When interstitial C in Cd3Se2S (Cc) is calculated with r²SCAN+rVV10, the binding energy of one added C atom is -4.89 eV, the volume that one added C atom takes up is 16.7 Å³ and the change of the cell's net moment with one C atom added is 2 μB.